| crystal | space group | functional | result |
|---|---|---|---|
| CsRbSr2Br6 | Immm | r2SCAN | unit cell volume 1617 Å³; number of formula units Z 4 |
| Sc4C3N | Pm-3m | MACE-MPA-0 (machine-learned potential) | unit cell volume (Z = 1) 100.8 Å³ |
| B2 CaPd | - | r2SCAN | unit cell volume (Z = 1) 43.08 Å³ |
| Ti2ZnN | C2/m | HISS | unit cell volume (8 atoms) 102.0 Å³; volume per atom 12.76 Å³ |
| orthorhombic perovskite MgGeO3 | - | MACE-MPA-0 (machine-learned potential) | unit cell volume 190.4 Å³; number of formula units Z 4 |
| NaLiRa2Ag2As4 | C222, No. 21 | SCAN+rVV10 | unit cell volume 480.7 Å³; number of atoms in the cell 20 |
| RbAgZnSe2 | Cmme | LDA | unit cell volume 515.0 Å³; number of atoms in the cell 20 |
| Pb4SSeTe2 | P2/m | PBE | unit cell volume 254.7 Å³; number of atoms in the cell 8 |
| WNbCSn | P-3m1, No. 164 | PET-MAD-S 1.6 (machine-learned potential) | unit cell volume (8 atoms) 121.9 Å³ |
| NaDyF4 | P3, No. 143 | r2SCAN | unit cell volume (Z = 9) 643.7 Å³ |
| CsBa2PBr2 | P-6m2, No. 187 | PBEsol+D3(BJ) | unit cell volume (Z = 1) 221.0 Å³; volume per atom 36.84 Å³ |
| ordered InP0.5As0.5 | P3m1, No. 156 | PBE+D3 | unit cell volume (4 atoms) 110.5 Å³; volume per atom 27.63 Å³ |
| Li2ThGe2 | I4/mmm | r2SCAN | unit cell volume 193.7 Å³; number of formula units Z 2 |
| BaCu2O3 | Cmmm | r²SCAN+U | unit cell volume 179.4 Å³; number of formula units Z 2 |
| Ca3Zn2As4 | C2/m | r2SCAN | unit cell volume 399.7 Å³; number of atoms in the cell 18; volume per atom 22.21 Å³ |
| Mg16Al12Si | Cm | r2SCAN | unit cell volume 1131 Å³; number of atoms in the cell 58 |
| InGaAlSb3 | P3m1, No. 156 | PBE | unit cell volume (Z = 1) 193.3 Å³ |
| Ru | Fm-3m | r2SCAN | unit cell volume 54.24 Å³; number of atoms in the cell 4; volume per atom 13.56 Å³ |
| Cd3Zn2S4Se | R3m | PBE0+SOC | unit cell volume (hexagonal axes, 30 atoms) 713.0 Å³ |
| Ba2IrSbO6 | Fm-3m, No. 225 | HSE06 | unit cell volume 533.2 Å³; number of formula units Z 4 |
| TaMo | Cmmm, No. 65 | PBE | unit cell volume (Z = 2) 67.56 Å³ |
| KZrAsO5 | C2/c, No. 15 | vdW-DF3-opt1 | unit cell volume (32 atoms) 461.7 Å³; volume per atom 14.43 Å³ |
| CsPbTmBr6 | P312 | r²SCAN+rVV10 | unit cell volume 370.3 Å³; number of atoms in the cell 9 |
| ordered Cd0.75Mg0.25Te | P-4m2, No. 115 | PBEsol | unit cell volume (8 atoms) 272.0 Å³ |